Simulation summary

At the r2SCAN+SOC level, C16H12N2O2 (P-1) shows a valence-band spin-splitting energy of 0.00 meV, a valence-band spin-splitting coefficient α of 0.00 eV Å, a SOC-induced conduction-band spin splitting of 0.00 meV and a spin-splitting strength α in the conduction band of 0.00 eV Å.
According to DFT-r2SCAN, Ca2PtZn3Ga4 (P-4m2) has a ΔE_f of -0.5 eV atom⁻¹.
According to r2SCAN+rVV10, averaged at 300 K, RbTlSiS3 (C2/m) has a direction-averaged hole mass of 1.12 mₑ.
According to r2SCAN+rVV10 and r2SCAN, BaIn2Se2S2 (Cccm) has a wavenumber ν̃ of the most intense IR line of 174 1/cm, an intensity of the strongest IR band of 299 km/mol, a sum of IR intensities of 1714 km/mol and an ω_LO,max of 328 1/cm.